Q: What does PBEsol give for Mg2CdP2 (space group P3m1)?
A: The elastic-constant Debye temperature TD is 337.5 K.

Task: estimate the HISS result for AlAg (space group P-6m2) (superlattice period 1 + 1).
Answer: elastic-constant Debye temperature TD 328.1 K

Task: estimate the PBEsol result for GaAsTe2 (space group R-3m).
Answer: elastic-constant Debye temperature TD 256.4 K

Task: estimate the SevenNet-0 (machine-learned potential) result for CaPb2Se3 (space group Immm).
Answer: elastic-constant Debye temperature TD 196.7 K

Task: estimate the PBEsol result for MgZn3SeTe2S (space group Pm).
Answer: elastic-constant Debye temperature TD 240.4 K

Task: estimate the AM05 result for LaHfP2 (space group R-3m).
Answer: elastic-constant Debye temperature TD 356.1 K

Task: estimate the PBEsol result for Cs2Li4ReO6 (space group P-3m1).
Answer: elastic-constant Debye temperature TD 347.5 K

Task: estimate the PBEsol result for Ba2CaAl (space group P4/mmm).
Answer: elastic-constant Debye temperature TD 170.6 K

Task: estimate the r2SCAN result for InCu2Bi (space group Pmmn).
Answer: elastic-constant Debye temperature TD 218.4 K

Task: estimate the PBEsol result for Ba2Ca2P2O (space group I4/mmm).
Answer: elastic-constant Debye temperature TD 326.7 K

Q: What does PBEsol give for YSc2InN4 (space group Cmmm)?
A: The elastic-constant Debye temperature TD is 642.7 K.

Task: estimate the PBEsol result for Li2Y2SiS6 (space group Cc).
Answer: elastic-constant Debye temperature TD 280.9 K

Q: What does HSE06 give for LaPdSi (space group P-6m2)?
A: The elastic-constant Debye temperature TD is 229.3 K.

Task: estimate the SevenNet-0 (machine-learned potential) result for SrCaPt6Ga4 (space group P6/mmm).
Answer: elastic-constant Debye temperature TD 214.8 K

Q: What does PET-OMat-S (machine-learned potential) give for YRhIn2 (space group Cmcm)?
A: The elastic-constant Debye temperature TD is 225.8 K.

Task: estimate the PBEsol result for infinite-layer SrCuO2 (space group P4/mmm).
Answer: elastic-constant Debye temperature TD 493.3 K